Computed values

| Crystal | Symmetry | Method | Remark | Result |
|---|---|---|---|---|
| Mn3 Ni2 Re3 Si8 Y4 | I4̄2m, no. 121 | HSE06 | another spin order may be lower | magnetic moment 11.70 μB per formula unit |
| Ge4 O9 Sn1 | C2, no. 5 | HSE06 | - | net magnetic moment 0.00 μB/formula unit |
| Co3 Cr1 Ge2 O8 | Imma, no. 74 | r²SCAN | another spin order may be lower | net magnetic moment 11.59 μB/formula unit |
| As1 Li1 Se2 | R3̄, no. 148 | r²SCAN | - | magnetic moment per formula unit 0.00 μB |
| C1 Li2 N2 | I4/mmm, no. 139 | HSE06 | - | total magnetic moment 0.00 μB per formula unit |
| Al20 La1 V2 | Fd3̄m, no. 227 | r2SCAN+D3 | - | magnetic moment 0.00 μB per formula unit |